Simulation summary

In₂PbS₄ [Pnma, No. 62] was studied in r2SCAN, where its b-axis electron effective mass equals 0.56 m0, its electron mass parallel to the c-axis equals 0.93 m0 and its electron effective mass along the a axis equals 1.3 m0.
Tl2SrBe2F8 [C2] was studied in r2SCAN+rVV10, where its electron effective mass along the a axis equals 0.68 m0 and its b-axis electron effective mass equals 0.70 m0.